{"formula": "Ge5P6", "sg": "C2/m", "case": "temperature: 300", "xc": "r²SCAN", "κL,c(300 K) from DFT (r2SCAN) + phonon BTE [W/(m·K)]": 10.41}
{"formula": "Hg2MgTe3", "sg": "Imm2", "case": "temperature: 300", "xc": "r2SCAN+rVV10", "κL,c(300 K) from DFT (r2SCAN) + phonon BTE [W/(m·K)]": 0.65}